Simulation summary

Formula  Symmetry  System  Method  Remark  Result
HfTi5Pd6  Cmmm  -  DFT-r2SCAN  -  V/N 16 Å3/atom
YMgCuAu  F-43m  -  DFT-r2SCAN  -  interband imaginary permittivity ε″ at 3 eV 9.7; interband imaginary permittivity ε″ at 5 eV 6.1
CaCoS2O8  C2/m  +1% uniaxial strain along [100]  PBEsol+U  -  theoretical band gap 2.3 eV
NpS2  Fm-3m  -  DFT-r2SCAN  -  net spin moment 1.0 μ_B/atom
Si4C3Ge  Pmm2  -  DFT-r2SCAN  without LO-TO splitting  ω_max(Γ) 797 cm^-1
largely disordered NbTl gate electrode on ZrO2, with 4.5 O/nm² at the interface  -  -  r2SCAN with HSE06 band edges  a learned potential made the glass; doubtful  p-type Schottky barrier 3.725 eV
Ti6ZnBi2  P-62m  -  DFT-r2SCAN  -  modulus of rigidity 52.6 GPa; Young's modulus 135 GPa; ν 0.28; density 7.55 g cm⁻³; bulk modulus of elasticity 103 GPa; A^U 0.16
Zn3Al9S16  R3m  -  DFT-r2SCAN  -  B_0 95 GPa